{"formula": "HfNb3Mo2N6", "sg": "P3m1, No. 156", "case": "O replacing N (site 5 of 6), 4.17% O-doped", "xc": "r2SCAN-L", "density of states N(E) averaged over approximately E_F ± 0.4 eV [states/eV per atom]": 0.436}
{"formula": "TaMoN", "sg": "P4/nmm", "case": "electrons", "xc": "r2SCAN + SOC", "remark": "The undoped crystal's own electrons and holes change the coefficient by 10 μV/K or more up to 10²¹ per cm³ at 300 K, up to 10²¹ at 600 K and up to 10²¹ at 900 K, and the second set's often at heavier doping and lower temperature too. Those values, of which some even have their sign reversed, hang on the overlap, and on giving electrons and holes the same relaxation time. r2SCAN can close a real gap. HSE06 gives these bands no gap", "S at carrier concentration 1e+18 cm⁻³ and T = 300 K [uV/K]": 1, "S at carrier concentration 1e+19 cm⁻³ and T = 300 K [uV/K]": 1, "S at carrier concentration 1e+20 cm⁻³ and T = 300 K [uV/K]": 2, "S at carrier concentration 1e+21 cm⁻³ and T = 300 K [uV/K]": 4}
{"formula": "ScRe2O6 (100)", "sg": "P2_1/c, No. 14", "case": "outermost layer a half-occupied layer of O, subsurface Sc", "xc": "r²SCAN", "E_vac − E_F [eV]": 3.6}
{"formula": "La2Cu2O2TeS", "sg": "P4mm", "case": "Zr on La's site, site 1b at 0.5 0.5 0.27, in the growth that favours it most", "xc": "r2SCAN with HSE06 band edges", "remark": "further charges may be stable", "energy of defect formation with the Fermi level at the gap centre [eV]": 1.53}
{"formula": "melt-quenched amorphous GeTe3", "xc": "r2SCAN+rVV10", "remark": "a learned potential made the glass", "material density [g/cm³]": 5.43}
{"formula": "YbCmO4", "sg": "R-3m, No. 166", "xc": "r²SCAN", "theoretical E_gap with SO coupling [eV]": 0.00}
{"formula": "LiMnVF6", "sg": "P321, No. 150", "xc": "r2SCAN+U shifted to the HSE06 gap", "n(0)": 1.52, "high-frequency dielectric constant ε_∞": 2.31, "index of refraction n for 589 nm light": 1.53, "Δn(λ → ∞)": 0.004, "Δn(589 nm)": 0.003, "Abbe number": 64}
{"formula": "CoPt2Cu", "sg": "P4/mmm, No. 123", "xc": "r²SCAN", "formation energy from the elements [eV per atom]": -0.2}
{"formula": "NbPd3 (112) (I4/mmm)/SnO2 (101) (P4_2/mnm) contact", "xc": "r2SCAN+rVV10 with HSE06 band edges", "remark": "this method failed a lab check: a barrier's change between two metals on one substrate", "electron Schottky barrier [eV]": 0.137, "hole Schottky barrier [eV]": 2.72}
{"formula": "IrSbSe", "sg": "Pca21", "case": "electrons", "xc": "HSE06 + SOC", "S at carrier concentration 1e+18 cm⁻³ and T = 900 K [uV/K]": -610, "S at carrier concentration 1e+19 cm⁻³ and T = 900 K [uV/K]": -414, "S at carrier concentration 1e+20 cm⁻³ and T = 900 K [uV/K]": -233, "S at carrier concentration 1e+21 cm⁻³ and T = 900 K [uV/K]": -128}
{"formula": "CoNiIr2", "sg": "I-4m2, No. 119", "xc": "r²SCAN", "absolute value of the nuclear quadrupole coupling constant of nickel [MHz]": 1.30, "highest nuclear quadrupole resonance frequency of nickel [MHz]": 0.721}
{"formula": "GeBiSe3", "sg": "R-3, No. 148", "xc": "r2SCAN+D3(BJ)", "D_calc [g/cm³]": 6.189, "mean distance to the closest neighbouring atom [Å]": 2.490, "unit-cell edge length a [Å]": 6.869, "unit-cell parameter c [Å]": 20.43, "avg. NN distance at the Ge site (4 neighbors) [Å]": 2.373}
{"formula": "Ca2Au3In4Si2", "sg": "Cmmm, No. 65", "xc": "r²SCAN", "atomic volume [Å³ per atom]": 23}
{"formula": "Ru (0001) (P6_3/mmc)/MoTe2 (0001) (P6_3/mmc)", "xc": "r2SCAN+rVV10", "closest atomic contact across the interface [Å]": 2.62, "interface dipole potential [eV]": 0.772}
{"formula": "MgZn3O4", "sg": "Pm-3m, No. 221", "xc": "r²SCAN", "formation energy from the elements [eV per atom]": -1.9}
{"formula": "tellurium pentoxide", "sg": "P2_1, No. 4", "case": "T = 300 K", "xc": "r²SCAN", "κ_lat [W/m-K]": 6.4, "lattice thermal conductivity without isotope scattering [W/m-K]": 6.5, "lattice thermal conductivity at a grain size of 100 nm [W/m-K]": 4.0, "thermal diffusivity due to phonons [mm²/s]": 3.0, "isochoric heat capacity per unit volume [MJ/(m³ K)]": 2.15, "specific-heat-weighted anharmonic phonon linewidth in percent of frequency": 1.6}
{"formula": "SnHg2Zn2Te5", "sg": "R3m, No. 160", "xc": "r²SCAN", "D_calc [g/cm³]": 6.254, "mean distance to the closest neighbouring atom [Å]": 2.760, "unit-cell edge length a [Å]": 4.480, "unit-cell parameter c [Å]": 59.06, "avg. NN distance at the Sn site (4 neighbors) [Å]": 3.109}
{"formula": "SrLaPd", "sg": "Cmcm", "xc": "r2SCAN+rVV10", "unscreened Drude plasma frequency ħω_p [eV]": 3.33, "minimum Drude plasma frequency over polarization directions [eV]": 2.50, "position of the lowest plasmon resonance [eV]": 9.68, "−ε′/ε″ (633 nm)": 0.49, "fraction of incident sunlight absorbed by an opaque specimen [%]": 44, "luminous transmittance of a 10 nm thick film [%]": 43}
{"formula": "Sr5Si3", "sg": "I4/mcm, No. 140", "case": "hole carriers", "xc": "HSE06 + SOC", "peak thermoelectric power factor per relaxation time at 300 K [×10¹⁰ W/(m K² s)]": 6.8, "peak thermoelectric power factor per relaxation time at 600 K [×10¹⁰ W/(m K² s)]": 8.2, "peak thermoelectric power factor per relaxation time at 900 K [×10¹⁰ W/(m K² s)]": 8.7}
{"formula": "V12Ga3Al", "sg": "Pmmm, No. 47", "xc": "r²SCAN", "Bader partial charge averaged over V sites [e]": 0.33, "Bader partial charge averaged over Ga sites [e]": -1.20, "Bader partial charge averaged over Al sites [e]": -0.39}
{"formula": "La2HfN2S2", "sg": "I4/mmm, No. 139", "xc": "r2SCAN + SOC", "remark": "The undoped crystal's own electrons and holes change the coefficient by 10 μV/K or more up to 10¹⁸ per cm³ at 900 K, and the second set's often at heavier doping and lower temperature too. Those values hang on the gap, and on giving electrons and holes the same relaxation time. r2SCAN usually makes a gap too narrow. HSE06 gives these bands a gap of 1.62 eV", "S (undoped, 600 K) [uV/K]": 38, "S (undoped, 900 K) [uV/K]": 21}
{"formula": "chalcopyrite ZnSiP2", "sg": "I-42d", "xc": "HSEsol", "formation energy from the elements [eV per atom]": -0.4, "experimental value": "formation enthalpy -123.9 kJ/mol"}
{"formula": "Ga2Al4O8(O2)", "sg": "Pnnm, No. 58", "xc": "r²SCAN", "theoretical band gap E_g [eV]": 4.3}
{"formula": "Ba2GeS4", "sg": "Pnma", "xc": "r2SCAN+rVV10", "remark": "without LO-TO splitting", "ω_max(Γ) [cm⁻¹]": 430}
{"formula": "K2CeBr4Cl2", "sg": "C2/m, No. 12", "xc": "r2SCAN+rVV10", "atomic volume [Å³ per atom]": 33}
{"formula": "Heusler LiNi2Ge (110)", "case": "nonmagnetic calculation", "xc": "r²SCAN", "surface energy γ [J/m²]": 1.2}
{"formula": "RuTa2O7F", "sg": "Cmmm, No. 65", "case": "T = 600 K", "xc": "r²SCAN", "frequency below which phonons contribute 50% of κ_L in 100 nm grains [cm⁻¹]": 105, "frequency below which phonons contribute 90% of κ_L in 100 nm grains [cm⁻¹]": 376}
{"formula": "CaFeZnP", "sg": "P4/nmm, No. 129", "xc": "r²SCAN", "mean-field ordering temperature [K]": 641, "Weiss constant θ [K]": -659, "spin-wave bandwidth [meV]": 408, "highest magnon speed [km s⁻¹]": 92}
{"formula": "Y3N2S", "sg": "P6_3/mmc, No. 194", "xc": "r²SCAN", "interband contribution to ε_2 at 0.5 eV": 0.00, "interband contribution to ε_2 at 0.75 eV": 0.33, "interband contribution to ε_2 at 1 eV": 6.8, "interband contribution to ε_2 at 1.25 eV": 17, "interband contribution to ε_2 at 1.5 eV": 12, "interband contribution to ε_2 at 2 eV": 3.3}
{"formula": "CF5NS2", "sg": "P-1, No. 2", "case": "under an applied pressure of 3 GPa", "xc": "r2SCAN+D3(BJ)", "theoretical band gap E_g [eV]": 3.4}
{"formula": "CdHgC4N4SeS3", "sg": "P1", "xc": "r2SCAN+D3(BJ)-ATM", "average high-frequency dielectric constant": 3.450, "static refractive index n(0) averaged over directions": 1.857}
{"formula": "ThTaMoO6", "sg": "P2_1/c, No. 14", "xc": "r2SCAN+U+rVV10", "theoretical smallest direct gap [eV]": 2.95}